Simulation summary

Ni2O4Si spinel, Ga on the Si site, 25% Ga; GGA-PBEsol (remark: doubtful); calculated HOMO-LUMO gap 0.000 eV
ordered W0.5Mo0.5STe (P-6m2, no. 187); HSE06; calculated HOMO-LUMO gap 0.122 eV
ordered In0.5Ga0.5Se0.5Te0.5 (R3m, no. 160), under +1% of biaxial strain in the (0001) plane (on the ordered crystal's own axes); PBE+D3(BJ); calculated HOMO-LUMO gap 0.189 eV